{"formula": "Hf3C2N", "sg": "No. 71", "case": "wavelength: 555, thickness: 200", "xc": "DFT-PBEsol", "smallest principal plasma frequency ħω_p [eV]": 5.49, "second-largest principal plasma energy ħω_p as a fraction of the largest": 0.95, "reflectance at 555 nm [%]": 29, "localised surface plasmon Q factor (−ε1/ε2) for 555 nm light": 0.00, "lightness index L*": 61, "CIE a*": 0.00}
{"formula": "AlMo2ScC2", "sg": "No. 194", "xc": "DFT (r2SCAN)", "color coordinate L*": 71, "a* coordinate in CIELAB color space": 1, "colour coordinate b*": 2, "CIELAB chroma": 3}
{"formula": "ordered In0.75Al0.25Sb", "sg": "No. 121", "case": "Mg replacing In, Wyckoff 2a (0, 0, 0), at the chemical potential limit that most favors the defect", "xc": "r²SCAN+rVV10 with HSE06 band edges", "formation energy (charge 0, Fermi level at VBM) [eV]": 0.64, "formation energy (charge -1, Fermi level at VBM) [eV]": 0.65}
{"formula": "Cs3ZnH5", "sg": "I4/mcm", "xc": "DFT (r2SCAN)", "vibrational Helmholtz free energy at 50 K [meV/atom]": 86, "vibrational Helmholtz free energy at 100 K [meV/atom]": 80, "vibrational Helmholtz free energy at 200 K [meV/atom]": 60, "vibrational Helmholtz free energy at 298 K [meV/atom]": 33, "vibrational Helmholtz free energy at 600 K [meV/atom]": -81, "vibrational Helmholtz free energy at 1000 K [meV/atom]": -284}
{"formula": "Ag2As3", "sg": "No. 12", "xc": "r²SCAN + spin-orbit coupling", "remark": "The undoped crystal's own electrons and holes change the coefficient by 10 μV/K or more up to 10¹⁹ per cm³ at 600 K and up to 10²⁰ at 900 K, and the second set's often at heavier doping and lower temperature too. Those values, of which some even have their sign reversed, hang on the gap, and on giving electrons and holes the same relaxation time. r2SCAN usually makes a gap too narrow. HSE06 gives these bands a gap of 0.75 eV", "undoped thermopower S at 300 K with relaxation time inversely proportional to the DOS [μV/K]": -680, "undoped thermopower S at 600 K with relaxation time inversely proportional to the DOS [μV/K]": -370, "undoped thermopower S at 900 K with relaxation time inversely proportional to the DOS [μV/K]": -260}
{"formula": "RhRuCr2", "sg": "No. 59", "xc": "r²SCAN + spin-orbit coupling", "magnetic anisotropy energy density [MJ/m³]": 0.48, "E_MAE [meV per magnetic atom]": 0.081}
{"formula": "CaB2S4", "sg": "No. 66", "xc": "DFT (r2SCAN)", "rms displacement u_rms of S along [100] at T = 298 K [Å]": 0.078, "root mean square displacement (RMSD) of S along the crystallographic b axis at 298 K [Å]": 0.090, "square root of the c-axis mean-square displacement (MSD) of S at 298 K [Å]": 0.090}
{"formula": "Ca3NiZn3", "sg": "C2/m", "xc": "DFT (r2SCAN)", "spectral width of the hyperbolic regime [eV]": 0.00, "mean ε2 over 800–2500 nm (interband only, no Drude term)": 34}
{"formula": "Au2PdCa5", "sg": "No. 55", "xc": "DFT (r2SCAN)", "average partial charge on calcium by Bader partitioning [e]": 1.30, "average partial charge on palladium by Bader partitioning [e]": -2.36, "average partial charge on gold by Bader partitioning [e]": -2.08}
{"formula": "Mo2Ta3B2", "sg": "No. 65", "case": "partner: sapphire(0001)", "xc": "DFT (r2SCAN)", "r2SCAN work of adhesion Wad to α-Al₂O₃(0001) [J/m^2]": 0.93, "wetting ratio on sapphire(0001) (r2SCAN)": 0.14, "excess energy per unit area of the interface with (0001)-oriented sapphire at the r²SCAN level [J/m^2]": 4.26}
{"formula": "NaPr2NbO6", "sg": "P21/c", "xc": "DFT (r2SCAN)", "remark": "4f moments left out", "total magnetic moment per atom [μB/atom]": 0.00}
{"formula": "AgCs2Cl3", "sg": "No. 62", "case": "(012) surface plane, outermost layer Cs, subsurface AgCl2, Cs and Cl, from the bulk band edges", "xc": "r²SCAN+rVV10", "surface ionization potential (IP) [eV]": 5.50}